DFT results

We ran PBEsol with spin–orbit coupling on YAgSn (space group No. 186) and found that its ħω_p is 2.0 eV, its root mean square electron velocity on the Fermi surface is 0.50 ×10⁶ m/s, its sum of the spin-up and spin-down DOS at the Fermi energy is 0.15 per eV per atom, its EPC constant λ is 0.09, its λ_tr is 0.10 and its phonon energy at which the cumulative transport electron-phonon coupling reaches half its total is 13 meV. We ran DFT-r2SCAN on Nb₂CAs MAX phase (space group No. 194) and found that its Drude plasma frequency in the a direction is 4.9 eV and its c-axis plasma frequency is 5.6 eV. When ScTe₄ (space group No. 124) is calculated with PBEsol with spin–orbit coupling, the Drude plasma frequency in the a direction is 3.8 eV and the c-axis plasma frequency is 0.79 eV. When SrAg2InGa (space group Imm2) is calculated with DFT-r2SCAN, the ħω_p is 5.2 eV, the root mean square electron velocity on the Fermi surface is 0.81 ×10⁶ m/s, the sum of the spin-up and spin-down DOS at the Fermi energy is 0.37 per eV per atom, the EPC constant λ is 0.41, the λ_tr is 0.41 and the phonon energy at which the cumulative transport electron-phonon coupling reaches half its total is 7.8 meV. When TaPt₂ (space group No. 63) is calculated with DFT-r2SCAN, the Drude plasma frequency in the a direction is 3.9 eV, the plasma frequency along the b axis is 4.5 eV and the c-axis plasma frequency is 4.7 eV. We ran DFT-r2SCAN on TaNb2Sn (space group P42/mmc) and found that its ħω_p is 3.6 eV, its root mean square electron velocity on the Fermi surface is 0.28 ×10⁶ m/s, its sum of the spin-up and spin-down DOS at the Fermi energy is 1.14 per eV per atom, its EPC constant λ is 1.40, its λ_tr is 1.46 and its phonon energy at which the cumulative transport electron-phonon coupling reaches half its total is 13 meV. We ran DFT-r2SCAN on C15 YIr₂ and found that its ħω_p is 2.6 eV, its root mean square electron velocity on the Fermi surface is 0.30 ×10⁶ m/s, its sum of the spin-up and spin-down DOS at the Fermi energy is 0.50 per eV per atom, its EPC constant λ is 0.35, its λ_tr is 0.42 and its phonon energy at which the cumulative transport electron-phonon coupling reaches half its total is 11 meV. We ran DFT-r2SCAN on Ho₃Pd₄Ge₄ (space group No. 71) and found that its ħω_p is 3.1 eV, its root mean square electron velocity on the Fermi surface is 0.33 ×10⁶ m/s, its sum of the spin-up and spin-down DOS at the Fermi energy is 0.60 per eV per atom, its EPC constant λ is 0.60, its λ_tr is 0.60 and its phonon energy at which the cumulative transport electron-phonon coupling reaches half its total is 12 meV.